Formula	Symmetry	Functional	Result
body-centered cubic vanadium	-	AM05	unit cell volume (2 atoms) 25.94 Å³; volume per atom 12.97 Å³
Au4In4TeSe7	No. 6	GAM	cell volume V 537.7 Å³; number of formula units Z 1
GaScIn2N4	No. 65	revPBE0	unit cell volume 186.1 Å³; number of formula units Z 2; volume per atom 11.63 Å³
K2Hg3Se	No. 189	r²SCAN	cell volume 177.7 Å³; number of atoms in the cell 6
ZrNi2Si2	I4/mmm	optPBE-vdW	unit cell volume (10 atoms) 139.8 Å³
SrPbZn2O2S2	P3m1	rVV10	volume of the conventional unit cell 158.7 Å³; number of formula units Z 1; volume per atom 19.84 Å³
Sr12Ag4Te15	C2/m	r²SCAN	cell volume V (62 atoms) 2209 Å³
TiTa2W	No. 5	GGA-PBEsol	cell volume (8 atoms) 133.9 Å³
Sc4CSeS2	No. 69	PET-OMAD-S (machine-learned potential)	unit cell volume (32 atoms) 532.4 Å³
Al2S2BrI	No. 25	r²SCAN+D4	unit-cell volume 147.2 Å³; number of formula units Z 1
Al2PAs	P-4m2	PET-MAD-S 1.6+D3(BJ) (machine-learned potential)	unit-cell volume (4 atoms) 85.54 Å³; volume per atom 21.38 Å³
Zn19Hf11Zr8TaN40	No. 8	r²SCAN	unit cell volume (158 atoms) 1936 Å³
Ti4Cr2AlSn4	No. 71	GGA-PBE	unit cell volume (Z = 4) 820.6 Å³
CdHgZnS3	No. 44	PET-OMAD-S (machine-learned potential)	unit cell volume (12 atoms) 275.1 Å³
Ge2TeI2	No. 164	vdW-DF-cx	unit cell volume (5 atoms) 157.2 Å³; volume per atom 31.43 Å³
rhombohedral perovskite potassium niobate	-	r²SCAN+rVV10	cell volume (hexagonal axes) 193.0 Å³; number of atoms in the cell 15; volume per atom 12.87 Å³